First-principles data

AlRhO2 (R-3m) by r²SCAN -> convex hull distance ΔE_hull 95 meV/atom, atomisation energy per atom 5.84 eV per atom, electronic density of states at the Fermi level N(EF) 0.48 per eV per atom, band-structure Sommerfeld coefficient γ_band 4.52 mJ/(mol K²), theoretical density 6.68 g/cm^3
Zn4Au2Ca3 (C2/m, monoclinic) by r²SCAN -> convex hull distance ΔE_hull 30 meV/atom, atomisation energy per atom 2.62 eV per atom, electronic density of states at the Fermi level N(EF) 0.55 per eV per atom, band-structure Sommerfeld coefficient γ_band 11.70 mJ/(mol K²), theoretical density 6.58 g/cm^3, SOC-corrected formation energy -0.526 eV per atom
CuPt4NiCo4 (Cm, monoclinic) by PBEsol+DMFT -> Sommerfeld coefficient γ 197.5 mJ/(mol K²)
Ga3ThCa (Cmcm, orthorhombic) by r²SCAN -> convex hull distance ΔE_hull 0.0 meV/atom, atomisation energy per atom 3.97 eV per atom, electronic density of states at the Fermi level N(EF) 0.41 per eV per atom, band-structure Sommerfeld coefficient γ_band 4.80 mJ/(mol K²), theoretical density 6.75 g/cm^3, SOC-corrected formation energy -0.667 eV per atom
InPt15Mg4 (P4/mmm, tetragonal) by r²SCAN -> convex hull distance ΔE_hull 1 meV/atom, atomisation energy per atom 5.31 eV per atom, electronic density of states at the Fermi level N(EF) 0.89 per eV per atom, band-structure Sommerfeld coefficient γ_band 42.0 mJ/(mol K²), theoretical density 16.96 g/cm^3, SOC-corrected formation energy -0.554 eV per atom
Tl5La3 (Cmcm, orthorhombic) by r²SCAN -> convex hull distance ΔE_hull 0.0 meV/atom, atomisation energy per atom 3.32 eV per atom, electronic density of states at the Fermi level N(EF) 0.60 per eV per atom, band-structure Sommerfeld coefficient γ_band 11.28 mJ/(mol K²), theoretical density 9.90 g/cm^3, SOC-corrected formation energy -0.604 eV per atom
GaZnZr2 (P2_1/m, monoclinic) by r²SCAN -> convex hull distance ΔE_hull 45 meV/atom, atomisation energy per atom 4.41 eV per atom, electronic density of states at the Fermi level N(EF) 0.79 per eV per atom, band-structure Sommerfeld coefficient γ_band 7.40 mJ/(mol K²), theoretical density 6.94 g/cm^3
Cu4Sc3Y (P4/mmm, tetragonal) by r²SCAN -> convex hull distance ΔE_hull 20 meV/atom, atomisation energy per atom 4.22 eV per atom, electronic density of states at the Fermi level N(EF) 0.60 per eV per atom, band-structure Sommerfeld coefficient γ_band 11.28 mJ/(mol K²), theoretical density 5.54 g/cm^3
Cu3Sr2P4 (Ibam, orthorhombic) by r²SCAN -> convex hull distance ΔE_hull 0.0 meV/atom, atomisation energy per atom 3.94 eV per atom, electronic density of states at the Fermi level N(EF) 0.24 per eV per atom, band-structure Sommerfeld coefficient γ_band 5.13 mJ/(mol K²), theoretical density 4.94 g/cm^3
Ti (Pm-3n, cubic) by PBEsol+DMFT -> Sommerfeld coefficient γ 11.96 mJ/(mol K²); vs observed: Ti (hcp, P63/mmc): Sommerfeld coefficient = 3.35 mJ/(mol K²) (specific heat)
Ca5Ir19P12 (P-62m) by r²SCAN -> convex hull distance ΔE_hull 0.0 meV/atom, atomisation energy per atom 5.98 eV per atom, electronic density of states at the Fermi level N(EF) 0.34 per eV per atom, band-structure Sommerfeld coefficient γ_band 29.2 mJ/(mol K²), theoretical density 12.88 g/cm^3, SOC-corrected formation energy -0.773 eV per atom
MnRb3H5 (I4/mcm, tetragonal) by r²SCAN -> constant-volume heat capacity at 50 K 71.1 J/(mol K), constant-volume heat capacity at 100 K 99.9 J/(mol K), constant-volume heat capacity at 200 K 135.9 J/(mol K), constant-volume heat capacity at 298 K 159.3 J/(mol K), constant-volume heat capacity at 600 K 195.3 J/(mol K), constant-volume heat capacity at 1000 K 211.5 J/(mol K)
Na2Cs (P63/mmc) by PBEsol (remark: doubtful) -> average linear thermal expansion coefficient at room temperature 60.63 ×10⁻⁶ K⁻¹, macroscopic Grüneisen parameter at room temperature 1.112, constant-pressure heat capacity at room temperature 80.13 J/(mol K), absolute entropy at 298.15 K 174.27 J/(mol K)
amorphous Ge0.45Te0.37Sb0.18 by r²SCAN+rVV10 (remark: a learned potential made the glass) -> vibrational entropy at room temperature 5.30 k_B per atom, zero point energy EZP 22.4 meV/atom
ScTiN2 (P4/mmm), on the lattice of ScZrN2 by PBEsol+DMFT -> Sommerfeld coefficient γ 3.880 mJ/(mol K²)
Cu2PtMg3 (P-3m1, trigonal) by r²SCAN -> convex hull distance ΔE_hull 61 meV/atom, atomisation energy per atom 3.47 eV per atom, electronic density of states at the Fermi level N(EF) 0.31 per eV per atom, band-structure Sommerfeld coefficient γ_band 4.38 mJ/(mol K²), theoretical density 7.15 g/cm^3, SOC-corrected formation energy -0.358 eV per atom